Q: What does r2SCAN give for monoclinic lutetium titanate (C2/m, no. 12)?
A: The lutetium phonon band centre is 136 1/cm, the titanium phonon band centre is 369 1/cm and the oxygen phonon band centre is 425 1/cm.

Q: What does r2SCAN give for trigonal WAlInO6 (P-31c, no. 163)?
A: The indium phonon band centre is 161 1/cm, the aluminum phonon band centre is 409 1/cm, the tungsten phonon band centre is 190 1/cm and the oxygen phonon band centre is 489 1/cm.

Task: estimate the r2SCAN+rVV10 result for trigonal Al2Mg2Te2Se3 (P-3m1, no. 164).
Answer: magnesium phonon band centre 201 1/cm, aluminum phonon band centre 300 1/cm, tellurium phonon band centre 106 1/cm and selenium phonon band centre 130 1/cm

Q: What does r2SCAN+rVV10 give for monoclinic In3AsTe3 (Cm, no. 8)?
A: The indium phonon band centre is 115 1/cm, the arsenic phonon band centre is 168 1/cm and the tellurium phonon band centre is 98 1/cm.

Task: estimate the r2SCAN result for rhombohedral Ni7Ca3B2 (R-3m, no. 166).
Answer: calcium phonon band centre 191 1/cm, nickel phonon band centre 191 1/cm and boron phonon band centre 523 1/cm

Q: What does r2SCAN give for hexagonal Sc2Ba3TeO9 (P6_3mc, no. 186)?
A: The barium phonon band centre is 94 1/cm, the scandium phonon band centre is 309 1/cm, the tellurium phonon band centre is 260 1/cm and the oxygen phonon band centre is 389 1/cm.

Task: estimate the r2SCAN+U result for SrCo2(AsO4)2 (P-1).
Answer: strontium phonon band centre 125 1/cm, cobalt phonon band centre 198 1/cm, arsenic phonon band centre 327 1/cm and oxygen phonon band centre 455 1/cm

Q: What does r2SCAN give for monoclinic lithium peroxide (C2/m, no. 12)?
A: The lithium phonon band centre is 435 1/cm and the oxygen phonon band centre is 392 1/cm.

Q: What does r2SCAN give for ZnO (F-43m)?
A: The zinc phonon band centre is 184 1/cm and the oxygen phonon band centre is 453 1/cm.

Task: estimate the r2SCAN+rVV10 result for monoclinic C12H8FeMoN2O4 (P2_1/m, no. 11).
Answer: nitrogen phonon band centre 739 1/cm, hydrogen phonon band centre 1653 1/cm, iron phonon band centre 223 1/cm, molybdenum phonon band centre 293 1/cm, carbon phonon band centre 873 1/cm and oxygen phonon band centre 400 1/cm

Q: What does r2SCAN give for AgVOF4 (P21/c)?
A: The silver phonon band centre is 76 1/cm, the vanadium phonon band centre is 390 1/cm, the oxygen phonon band centre is 425 1/cm and the fluorine phonon band centre is 304 1/cm.

Q: What does r2SCAN give for triclinic Sr2BaGe3O9 (P-1, no. 2)?
A: The barium phonon band centre is 90 1/cm, the strontium phonon band centre is 137 1/cm, the germanium phonon band centre is 293 1/cm and the oxygen phonon band centre is 436 1/cm.

Q: What does r2SCAN give for orthorhombic magnesium chromate (Cmcm, no. 63)?
A: The magnesium phonon band centre is 295 1/cm, the chromium phonon band centre is 456 1/cm and the oxygen phonon band centre is 463 1/cm.

Task: estimate the r2SCAN result for rhombohedral DyLiSe2 (R-3m, no. 166).
Answer: lithium phonon band centre 179 1/cm, dysprosium phonon band centre 103 1/cm and selenium phonon band centre 136 1/cm

Task: estimate the r2SCAN result for 2H-silver gallium oxide.
Answer: silver phonon band centre 126 1/cm, gallium phonon band centre 234 1/cm and oxygen phonon band centre 470 1/cm

Q: What does r2SCAN give for NASICON-type calcium titanium phosphate?
A: The calcium phonon band centre is 162 1/cm, the titanium phonon band centre is 330 1/cm, the phosphorus phonon band centre is 642 1/cm and the oxygen phonon band centre is 508 1/cm.

Task: estimate the r2SCAN result for rhombohedral Sc2CO (R-3m, no. 166).
Answer: average phonon wavenumber 356 1/cm, Debye temperature θD from the average phonon frequency 683 K, largest phonon band gap 0 1/cm, zero-point energy 66.2 meV atom⁻¹ and specific heat cv at 298 K 0.657 J/g·K

Task: estimate the r2SCAN result for Cu2ZnSnS4 (P-42c).
Answer: copper phonon band centre 114 1/cm, zinc phonon band centre 144 1/cm, tin phonon band centre 141 1/cm and sulfur phonon band centre 267 1/cm

Task: estimate the r2SCAN+U result for tetragonal VCaF4 (I4_1md, no. 109).
Answer: calcium phonon band centre 243 1/cm, vanadium phonon band centre 251 1/cm and fluorine phonon band centre 274 1/cm

Q: What does r2SCAN give for LaPdSn (P-62m)?
A: The lanthanum phonon band centre is 102 1/cm, the palladium phonon band centre is 95 1/cm and the tin phonon band centre is 114 1/cm.

Task: estimate the r2SCAN result for orthorhombic TiPr2O5 (Pnma, no. 62).
Answer: praseodymium phonon band centre 141 1/cm, titanium phonon band centre 350 1/cm and oxygen phonon band centre 406 1/cm

Task: estimate the r2SCAN result for tetragonal Cu3ErBa2O6 (P4/mmm, no. 123).
Answer: average phonon wavenumber 263 1/cm, Debye temperature θD from the average phonon frequency 505 K, largest phonon band gap 0 1/cm, zero-point energy 48.9 meV atom⁻¹ and specific heat cv at 298 K 0.349 J/g·K

Q: What does r2SCAN give for rhombohedral CaGeS3O12 (R3c, no. 161)?
A: The calcium phonon band centre is 228 1/cm, the germanium phonon band centre is 266 1/cm, the sulfur phonon band centre is 696 1/cm and the oxygen phonon band centre is 522 1/cm.

Task: estimate the r2SCAN+rVV10 result for C2H6N4O4PRb (Fdd2).
Answer: rubidium phonon band centre 80 1/cm, carbon phonon band centre 998 1/cm, phosphorus phonon band centre 612 1/cm, oxygen phonon band centre 490 1/cm, nitrogen phonon band centre 688 1/cm and hydrogen phonon band centre 1735 1/cm